Computed values

Q: What does PBE give for GaAl<sub>2</sub>Sb<sub>3</sub> (gallium aluminum antimonide) (Imm2)?
A: The unit cell volume is 362.1 Å³ and the number of formula units Z is 2.

Task: estimate the PET-OMAD-S (machine-learned potential) result for Pb<sub>2</sub>Sn<sub>2</sub>MgCdS<sub>6</sub> (C2).
Answer: conventional cell volume 545.1 Å³ and number of formula units Z 2

Task: estimate the r²SCAN result for half-Heusler YPtBi.
Answer: volume of the conventional unit cell 301.5 Å³ and number of atoms in the cell 12

Task: estimate the HSE06 result for BaSrMg2Ge2 (P4mm).
Answer: cell volume V 166.1 Å³ and number of formula units Z 1